Simulation summary

r2SCAN+U run on hexagonal KSrCrF6 (P6_3) (remark: the magnetic order is undecided) finished: net moment = 3.00 μB/formula unit